Computed values

compound	space group	method	remark	result
BaSrRu<sub>2</sub>O<sub>6</sub>	Imm2	AM05	another spin order may be lower	net magnetic moment 3.46 μB/formula unit
Fe<sub>7</sub>Ga<sub>3</sub>	C2/m	HSE06 hybrid DFT	-	magnetic moment 19.13 μB per formula unit
Ag<sub>2</sub>InAlTe<sub>4</sub>	I-4	rev-vdW-DF2	-	total magnetization 0.00 μB per formula unit
Gd2O2Te	I4/mmm	r2SCAN meta-GGA	other calculations of this phase find no net moment	net moment 14.00 μB/formula unit
FeCu<sub>3</sub>Ni<sub>3</sub>	R3m	DFT (PBEsol)	another spin order may be lower	net magnetic moment 3.97 μB per formula unit
CuPtO<sub>2</sub>	Pmna	r²SCAN+rVV10	-	net magnetic moment per f.u. 0.00 μ_B
TaOsB	Pnma	DFT (PBE)	-	total spin moment per formula unit 0.00 μB
V<sub>5</sub>CrPd<sub>2</sub>	P-4m2	PBEsol+SOC	doubtful; another spin order may be lower	net moment 0.60 μB/formula unit
Cu3AsO4	I-42m	r2SCAN meta-GGA	-	total magnetization 0.00 μB per formula unit
ZnVO(SeO<sub>3</sub>)<sub>2</sub>	P2<sub>1</sub>/c	r²SCAN+U	-	net magnetic moment per f.u. 0.50 μ_B
LuCuGaO<sub>4</sub>	R3m	r2SCAN meta-GGA	-	magnetic moment 0.00 μB/formula unit
CdIn<sub>4</sub>As<sub>4</sub>S	R3m	r²SCAN+rVV10	-	total magnetic moment 0.00 μB/formula unit
CsVCl<sub>3</sub>	Pm-3m	r²SCAN+rVV10	-	net magnetic moment 0.00 μB/formula unit
SrYAl3O7	Cmm2	HSE06 hybrid DFT	-	total magnetic moment per formula unit 0.00 μB
scheelite-type KTcO<sub>4</sub>	-	r2SCAN meta-GGA	-	total magnetic moment 0.00 μB/formula unit
Tl2Ba2CaCu2O8	I4/mmm	PBE0	in its own antiferromagnetic order	net magnetic moment 0.00 μB/formula unit
Mg<sub>2</sub>HfTi<sub>2</sub>CN<sub>4</sub>	R3m	DFT-LDA	-	magnetic moment 0.00 μB per formula unit
Sc<sub>2</sub>CuAl<sub>3</sub>	R-3m	r2SCAN meta-GGA	the magnetic order is undecided	net moment per formula unit 0.00 μB
Ra<sub>2</sub>BaAsAt<sub>3</sub>	Pmmm	r2SCAN meta-GGA	-	total magnetic moment 0.00 μB/formula unit
MnPt<sub>2</sub>Cd	P4/mmm	r2SCAN meta-GGA	-	magnetic moment per formula unit 0.00 μB
Tl<sub>2</sub>Se<sub>2</sub>O<sub>7</sub>	P1	r2SCAN meta-GGA	-	net magnetic moment 0.00 μB per formula unit
AgIn<sub>4</sub>	P4/mcc	r²SCAN+rVV10	-	net magnetic moment per f.u. 0.00 μ_B
Na<sub>2</sub>InAlTe<sub>4</sub>	I-4	r2SCAN meta-GGA	-	total magnetic moment per formula unit 0.00 μB
HfFe<sub>4</sub>Sb	F-43m	r2SCAN meta-GGA	-	magnetic moment 9.04 μB/formula unit